Q: What does r2SCAN meta-GGA give for orthorhombic TiAsSe (space group Immm, #71)?
A: The elastic constant (C11) is 175 GPa, the elastic constant (C12) is 30.5 GPa, the elastic constant (C13) is 77.3 GPa, the elastic constant (C22) is 275 GPa, the elastic constant (C23) is 46.3 GPa and the elastic constant (C33) is 177 GPa.

Task: estimate the r2SCAN+rVV10 result for monoclinic Au2ZrTe3 (space group C2/m, #12).
Answer: elastic constant (C44) 16.2 GPa, elastic constant (C55) 24.4 GPa, elastic constant (C66) 12.2 GPa, elastic constant (C15) 11.0 GPa, elastic constant (C25) 8.9 GPa and elastic constant (C35) 10.0 GPa

Q: What does r2SCAN meta-GGA give for tetragonal Y2Rh4Cu2B (space group I4/mmm, #139)?
A: The elastic constant (C11) is 281 GPa, the elastic constant (C12) is 83.0 GPa, the elastic constant (C13) is 122 GPa, the elastic constant (C33) is 234 GPa, the elastic constant (C44) is 53.3 GPa and the elastic constant (C66) is 53.0 GPa.

Q: What does r2SCAN+rVV10 give for tetragonal CdZnSn2As4 (space group I-4, #82)?
A: The elastic constant (C11) is 86.5 GPa, the elastic constant (C12) is 48.0 GPa, the elastic constant (C13) is 48.3 GPa, the elastic constant (C33) is 87.4 GPa, the elastic constant (C44) is 40.4 GPa and the elastic constant (C66) is 39.8 GPa.

Q: What does r2SCAN meta-GGA give for Hf2TiNi4As4 (space group Pm)?
A: The elastic constant (C46) is 0.5 GPa.

Q: What does r2SCAN+U give for brownmillerite Ca2MnGaO5 (space group Pnma, #62)?
A: The elastic constant (C44) is 69.7 GPa, the elastic constant (C55) is 61.7 GPa and the elastic constant (C66) is 68.4 GPa.

Q: What does r2SCAN meta-GGA give for Zn3GeTe2F6 (space group C2)?
A: The elastic constant (C46) is -0.1 GPa.

Task: estimate the r2SCAN meta-GGA result for Sr2ZrSnO6 (space group P21/c).
Answer: elastic constant (C46) 0.8 GPa